DFT results

| Crystal | Symmetry | Case | Theory | Remark | Total magnetic moment per atom [Bohr magnetons per atom] |
|---|---|---|---|---|---|
| antimony(III) telluride (Sb2Te3) | Pnma | - | r2SCAN+rVV10 | - | 0.00 |
| Cs3Sb2 | C2/c | - | r2SCAN+rVV10 | - | 0.20 |
| BaScGe | P4/nmm | - | DFT-r2SCAN | - | 0.28 |
| ZnNiVO(PO4)2 | Pnma | - | r2SCAN+U | - | 0.00 |
| Mn3RhH | Ama2 | - | DFT-r2SCAN | - | 0.00 |
| CrU2S6 | P21/c | - | DFT-r2SCAN | - | 0.67 |
| K3InAs2 | Ibam | - | r2SCAN+rVV10 | - | 0.00 |
| rock salt lanthanum phosphide | Fm-3m | - | DFT-r2SCAN | - | 0.00 |
| Ba2ThPuO6 | I4/m | - | DFT-r2SCAN | - | 0.00 |
| Eu3Pd2P4 | C2/m | - | DFT-r2SCAN | - | 2.24 |
| K2NiO2(110) surface | I4/mmm | 11.1 Å film | HISS | - | 0.40 |
| Lu6MnIn5O18 | Cm | - | r2SCANh | the magnetic order is undecided | 0.13 |